First-principles data

Calculations on Li3CeSb2 (space group P-3m1) with r²SCAN yield an energy of formation of -1.00 eV per atom.

With r²SCAN, we obtain for tetragonal Hf2PdSb3 (space group P-4m2) a density of states within about 0.2 eV of the Fermi level of 0.480 states/eV per atom, a Drude plasma energy (mean over directions) of 3.959 eV, a Drude plasma energy (in the basal plane) of 4.731 eV, a resistivity times mean free path, ρλ (mean over directions) of 20.40 10⁻¹⁶ Ω m² and a resistivity times mean free path, ρλ (in the basal plane) of 14.93 10⁻¹⁶ Ω m².

With r2SCAN with the coupling to phonons, we obtain for monoclinic Zr2NiGa3 (space group Cm) a Sommerfeld coefficient γ in r2SCAN, with any correction for spin-orbit coupling of 8.63 mJ/(mol K²).

Calculations on tetragonal Ga2Al3N5 (space group I4/mmm) with GGA-PBEsol (remark: without LO-TO splitting) yield a top optical phonon of 763 cm⁻¹.

Calculations on rhombohedral ZrSi5N8 (space group R-3m) with PET-MAD-S 1.6+D3(BJ) (machine-learned potential) yield a lowest optical phonon at the zone centre (negative if imaginary) of 117.8 cm⁻¹, a mean lattice thermal conductivity at 300 K of 10.66 W/(m K), a lattice thermal conductivity across the c axis at 300 K of 8.170 W/(m K), a lattice thermal conductivity along the c axis at 300 K of 15.64 W/(m K) and a mean lattice thermal conductivity at 300 K with a single isotope of each element of 10.82 W/(m K).

With r²SCAN, we obtain for tetragonal LaCrMnC2 (space group I-4m2) a states at the Fermi level per eV per atom of its element (La 5d) of 0.23, a states at the Fermi level per eV per atom of its element (La 4f) of 0.055, a states at the Fermi level per eV per atom of its element (Cr 3d) of 0.63, a states at the Fermi level per eV per atom of its element (Mn 3d) of 0.61 and a states at the Fermi level per eV per atom of its element (C 2p) of 0.11.

Calculations on Ba2LaCu2TaO8 (space group P4/mmm) with r²SCAN yield a field gradient Vzz (Ta) of -17.7 ×10²¹ V/m², a field gradient's asymmetry (Ta) of 0.00, a quadrupole coupling size (Ta) of 1357 MHz and a highest NQR line (Ta) of 291 MHz.

Calculations on InCrCl6 (space group C2) (at 600 K) with r2SCAN+U+rVV10 yield a lattice thermal conductivity within one 100 nm grain (a) of 1.7 W/(m K), a lattice thermal conductivity within one 100 nm grain (b) of 1.6 W/(m K) and a lattice thermal conductivity within one 100 nm grain (c) of 0.54 W/(m K).

Calculations on a Nd2O3(0001)/NaCl(100) junction with r2SCAN+rVV10 with HSE06 band edges (remark: 4f levels left out) yield a valence offset (film less substrate) of 1.08 eV and a conduction offset (film less substrate) of -0.333 eV.

Calculations on cubic LuMg2La (space group Fm-3m) with GGA-PBEsol yield a density of states within about 0.2 eV of the Fermi level of 1.030 states/eV per atom and a mean Fermi velocity of 3.213 10⁵ m/s.

With r²SCAN, we obtain for Mn23B3C3 (space group R3m) a resistivity times mean free path along worst axis of 54.2 ×10⁻¹⁶ Ω m² and a spin polarisation of current of -17 %.

Calculations on the tetragonal Ir4Ge5(104) surface (space group P-4c2) (terminated by 2 Ge over Ge) with r²SCAN yield a work function of 4.77 eV.